Crystal	Space group	System	Functional	Result
Ba4NI4Br	I222	-	hybrid DFT (HSE06)	calculated least direct gap 2.98 eV
ordered MgTe0.25Se0.75	I-42m	-	r2SCAN+rVV10	calculated band gap 3.0 eV
MgMn2Ga2Si	P4mm	-	r2SCAN+rVV10	formation energy -0.1 eV per atom
alpha-PbO	P4/nmm	sheet, 2 layers	rev-vdW-DF2	cleavage energy 0.3 J/m²